Simulation summary

formula  space group  theory  remark  result
AlPoSi  R-3m, no. 166  r²SCAN+rVV10  -  electrons per atom (filled shells, Al 3p) 1.8; band centre from the valence band top (filled shells, Al 3p) -4.51 eV; electrons per atom (filled shells, Si 3p) 2.8; band centre from the valence band top (filled shells, Si 3p) -3.40 eV; electrons per atom (filled shells, Po 6p) 4.2; band centre from the valence band top (filled shells, Po 6p) -3.08 eV
SrGa<sub>2</sub>Te<sub>4</sub>(010) (Cccm) with a NiAl(111) (Pm-3m) overlayer  -  r²SCAN+rVV10  this method failed a lab check: work of separation  work of separation 0.846 J/m²